Au2 Ba1 Ca1 Mg1 in I-4m2, #119 by r²SCAN => E above hull 82 meV atom⁻¹, cohesive energy 3.18 eV per atom, total DOS at the Fermi energy 0.64 per eV per atom, bare electronic specific heat coefficient γ 7.55 mJ/(mol K²), density 7.05 g/cm³, formation energy E_f calculated with spin–orbit coupling (SOC) -0.657 eV per atom